junction between LaInxY1−xO3 (x = 0.5) and strontium hafnate, pseudomorphic on SrHfO3(001) by a dielectric-dependent hybrid+SOC (remark: this method failed a lab check: barrier for electrons) => conduction band offset E_c(SrHfO3) − E_c(LaIn0.5Y0.5O3) -0.357 eV
C6H11NO2 (#33), P = 2 GPa by DFT-r2SCAN => direction-averaged hole mass m_h (harmonic mean) 1.850 m0